DFT results

## TiMoReS6 in No. 8, uniaxial [100] strain of +2.4%
r2SCAN+D3(BJ) results
d_max from Mo to its first coordination shell: 2.401 angstrom
mean transverse normal strain: -0.616 %